compound	symmetry	case	method	result
vacancy-ordered double perovskite Br6Cs2Pt	No. 225	-	LDA	volume 30.4 Å³ per atom
As3Sr2Zn2	No. 12	-	r²SCAN	mean Bader charge (Sr) 1.43 e; mean Bader charge (Zn) 0.48 e; mean Bader charge (As) -1.27 e
K2Se3V	No. 2	-	r²SCAN+rVV10	energy above hull 11 meV/atom; cohesive energy 3.70 eV/atom; density 3.37 g/cm³
Ba4I4Te	No. 12	-	r²SCAN+rVV10	reflectance (450 nm) 7 %; reflectance (550 nm) 4 %; reflectance (633 nm) 3 %; reflectance (650 nm) 3 %
AgInZr6	No. 200	-	r²SCAN	nearest neighbours (Zr–Zr) 2.76 Å; nearest neighbours (Zr–Ag) 3.12 Å; nearest neighbours (Zr–In) 3.13 Å
Ga6MoNb	No. 123	-	MACE-MPA-0 (machine-learned potential)	lowest optical phonon at the zone centre (negative if imaginary) 78.13 cm⁻¹
BaCl6Ni	No. 166	-	GGA-PBEsol	formation energy -1.25 eV per atom
CaSr3Te4	No. 65	mobile electrons	r²SCAN + SOC	Seebeck coefficient at 600 K (doping 1e+18 per cm³) -574 μV/K; Seebeck coefficient at 600 K (doping 1e+19 per cm³) -377 μV/K; Seebeck coefficient at 600 K (doping 1e+20 per cm³) -189 μV/K; Seebeck coefficient at 600 K (doping 1e+21 per cm³) -58 μV/K